Calculated properties

1. SrMg$_{2}$SnSi (space group I4mm): SCAN+rVV10 formation energy -0.43 eV per atom
2. Mn$_{3}$Co (space group I4/mmm): r2SCAN bare intraband plasma frequency ħω_p 2.98 eV, minimum unscreened plasma energy over polarizations 2.08 eV, total solar absorptance of an opaque surface 44 %, T$_{vis}$ of a 10 nm film 17 %, average interband ε₂ between 800 and 2500 nm 29
3. CaY$_{4}$In$_{5}$ (space group P4/mmm): r2SCAN width of the photon-energy range with hyperbolic dispersion 0.00 eV, average interband ε₂ between 800 and 2500 nm 33
4. Rb$_{2}$CdF$_{2}$Cl$_{2}$ (space group I4/mmm): B3LYP+SOC lowest ω$_{opt}$(Γ) (< 0 if imaginary) 51.62 cm⁻¹
5. MnAu (space group P4/mmm): PBEsol resistivity ρ at 300 K 21.0 μΩ·cm
6. glassy SnGeTeSe (atomic ratio Sn:Ge:Te:Se = 6:28:45:21): r2SCAN+rVV10 (remark: a learned potential made the glass; its conductivities tend to be high) Cahill-Pohl lower limit to the thermal conductivity at room temperature 0.27 W m⁻¹ K⁻¹, Cahill–Pohl κ$_{min}$ in the high-temperature limit 0.27 W m⁻¹ K⁻¹, P-wave velocity V$_{P}$ 2.36 km s⁻¹, transverse sound velocity 1.29 km s⁻¹
7. Zr$_{3}$BN (space group Cmcm): r2SCAN intensity reflection coefficient at 450 nm 47 %, intensity reflection coefficient at 550 nm 48 %, intensity reflection coefficient at 633 nm 47 %, intensity reflection coefficient at 650 nm 47 %
8. RaCrTeO$_{6}$ (space group C2): r2SCAN ΔE$_{hull}$ 46 meV per atom, cohesive energy (E$_{coh}$) 4.72 eV per atom, theoretical density 6.05 g/cm3, formation energy with SOC -2.013 eV per atom
9. La$_{2}$MnGe$_{3}$ (space group Pmm2): r2SCAN + spin-orbit coupling magnetocrystalline anisotropy constant 0.13 MJ/m³, MCA energy 0.12 meV per magnetic atom, anisotropy field B$_{a}$ 1.2 T, magnetic hardness parameter √(K/(μ₀M_s²)) 1.45, theoretical maximum energy product 16 kJ/m³, net spin magnetization 0.28 T
10. Mg$_{8}$Al (space group I4/mmm): r2SCAN bare plasma frequency ω$_{pl}$ 6.93 eV, rms Fermi velocity ⟨v_F²⟩^(1/2) 10.7 ×10⁵ m/s, ρ$_{0}$ × λ 11.6 ×10⁻¹⁶ Ω m², min. plasma freq. 6.86 eV, plasma frequency along the direction where it is highest 7.07 eV, electrical resistivity times electron mean free path (ρ·λ) for transport along the best axis 11.2 ×10⁻¹⁶ Ω m²
11. ScMnSi2 (space group Pbam), dilute Te solute: r2SCAN (remark: it replaces Si) ΔH$_{soln}$ (at solute saturation) 1.84 eV, solute-induced volume change 10.2 Å³ per solute atom
12. SrPa(BO3)2 (space group R-3): r2SCAN ΔE$_{hull}$ 59 meV per atom, cohesive energy (E$_{coh}$) 6.92 eV per atom, theoretical density 5.34 g/cm3, formation energy with SOC -3.155 eV per atom
13. glassy Hf–Sc–Mg–O (28.4 at.% Hf, 4.5 at.% Sc, 1.7 at.% Mg and 65.3 at.% O): r2SCAN+rVV10 (remark: a learned potential made the glass) density (d) 8.699 g/cm3, Young's modulus 152.346 GPa, average number of nearest neighbors per cation 6.325, average bond length d$_{avg}$ 2.104 Å, formation energy per atom -3.715 eV per atom
14. OsAlO$_{4}$ (space group P2$_{1}$/c): optPBE-vdW DOS within ~0.4 eV of E$_{F}$ 0.546 states/eV per atom, spin polarization near the Fermi level -19.11 %, highest spin magnetic moment among all atomic sites 0.477 Bohr magnetons
15. BaW$_{2}$TeO$_{9}$ (space group P2$_{1}$), Te-site Sb (Sb$_\text{Te}$), growth conditions most conducive to defect formation: r2SCAN with HSE06 band edges (remark: further charges may be stable) ΔE$_{f}$(q = +1) with the Fermi energy at the VBM -0.21 eV, ΔE$_{f}$(q = -1) with the Fermi energy at the VBM 3.23 eV
16. tetragonal InGaP$_{2}$ (100) [zincblende (110)]/orthorhombic Sr$_{2}$SnS$_{4}$ (010) junction: r2SCAN+rVV10 ideal work of separation 0.777 J m⁻², closest atomic contact across the interface 2.65 Å, interface dipole 1.76 eV
17. RbMgScS$_{3}$ (space group Cmcm): r2SCAN+rVV10 total magnetic moment per atom 0.00 μ_B/atom
18. LaNiAl9 (space group P63/mmc): r2SCAN imaginary part of the dielectric constant due to interband transitions at 3 eV 18, imaginary part of the dielectric constant due to interband transitions at 5 eV 5.3
19. Ti$_{2}$S (space group P6$_{3}$/mmc): GFN1-xTB (tight binding) DOS within ~0.2 eV of E$_{F}$ 2.939 states/eV per atom, Hill-averaged shear modulus G$_{H}$ 42.62 GPa, VRH-averaged elastic modulus E 109.4 GPa, elastic stiffness coefficient c$_{11}$ 101.2 GPa, elastic stiffness coefficient c$_{12}$ 46.43 GPa, elastic stiffness coefficient c$_{13}$ 96.43 GPa
20. CaAg$_{7}$F$_{12}$ (space group Immm): HSE06 calculated band gap 0.00 eV
21. PtSe2Br2 (space group C2/m), sheet, 3 layers: LDA conduction band minimum below the vacuum level 5.36 eV
22. Fr$_{2}$BaCl$_{4}$ (space group I4/mmm): PET-MAD-S 1.6 (machine-learned potential) V/N 45.5 Å³/atom
23. Pb2Ti3O8 (space group C2/m), interstitial H: HSE06 (0/+) donor level above the valence band 2.47 eV, (0/+) donor level below the conduction band 0.34 eV, (-/0) acceptor level above the valence band 2.66 eV, (-/0) acceptor level below the conduction band 0.16 eV
24. Rb2Ti(IO3)6 (space group R-3), at 300 K: r2SCAN κ$_{ph}$ ∥ a 1.1 W m⁻¹ K⁻¹, κ$_{lat}$ (b axis) 1.1 W m⁻¹ K⁻¹, lattice thermal conductivity along [001] 1.2 W m⁻¹ K⁻¹
25. Cr$_{2}$Tl (space group I4/mmm): PET-OMat-S (machine-learned potential) lowest ω$_{opt}$(Γ) (< 0 if imaginary) 95.36 cm⁻¹
26. FrCm$_{2}$F$_{8}$ (space group C2/m): r2SCAN Cm spin moment magnitude (with SOC) 5.82 Bohr magnetons, net spin moment with SOC 12.63 μB per formula unit
27. SrAg (space group Pnma): r2SCAN wavelength at the reflectance minimum 520 nm, reflectivity at the dip 59 %
28. Pb$_{4}$MgSeS$_{4}$ (space group I4/m): r2SCAN+rVV10 (remark: without LO-TO splitting) ω$_{max}$(Γ) 232 cm⁻¹
29. CuHfF$_{6}$ (space group I4/mmm): r2SCAN+U Cu spin moment magnitude (with SOC) 0.84 Bohr magnetons
30. Ba3Sc2WO9 (space group P-3m1), at 600 K: r2SCAN κ$_{ph}$ ∥ a 2.8 W m⁻¹ K⁻¹, κ$_{lat}$ (b axis) 2.8 W m⁻¹ K⁻¹, lattice thermal conductivity along [001] 2.9 W m⁻¹ K⁻¹
31. MgMnPt$_{2}$ (space group Pmmm), at a pressure of 1.5 GPa: SevenNet-0 (machine-learned potential) V/N 15.6 Å³/atom
32. URuAl (space group P$\bar{6}$2m): r2SCAN density of states at the Fermi energy 1.03 per eV per atom